First-principles data

According to r²SCAN+rVV10, K2Cr2TiTe6 (space group C2/m, monoclinic) has a potassium electric field gradient (Vzz) of -1.56 ×10²¹ V/m², an electric field gradient asymmetry η at the potassium nucleus of 0.10, a magnitude of the K quadrupole coupling constant of 2.27 MHz, a highest NQR transition frequency for K of 1.14 MHz, a chromium electric field gradient (Vzz) of -0.27 ×10²¹ V/m² and an electric field gradient asymmetry η at the chromium nucleus of 0.57.

According to r²SCAN+U, La2ZnMnO6 (space group R-3, rhombohedral) has an oxygen electric field gradient (Vzz) of 6.64 ×10²¹ V/m², an electric field gradient asymmetry η at the oxygen nucleus of 0.18, a magnitude of the O quadrupole coupling constant of 4.11 MHz and a highest NQR transition frequency for O of 1.23 MHz.

At the DFT-r2SCAN level, ZnSbBO5 (space group C2/c, monoclinic) shows a zinc electric field gradient (Vzz) of 12.5 ×10²¹ V/m², an electric field gradient asymmetry η at the zinc nucleus of 0.90, a magnitude of the Zn quadrupole coupling constant of 36.8 MHz, a highest NQR transition frequency for Zn of 9.89 MHz, an antimony electric field gradient (Vzz) of -5.79 ×10²¹ V/m² and an electric field gradient asymmetry η at the antimony nucleus of 0.88.

According to DFT-r2SCAN, SrMgIrGe2 (space group I-4m2, tetragonal) has a strontium electric field gradient (Vzz) of -1.52 ×10²¹ V/m², an electric field gradient asymmetry η at the strontium nucleus of 0.00, a magnitude of the Sr quadrupole coupling constant of 11.2 MHz, a highest NQR transition frequency for Sr of 1.86 MHz, a magnesium electric field gradient (Vzz) of 0.53 ×10²¹ V/m² and an electric field gradient asymmetry η at the magnesium nucleus of 0.00.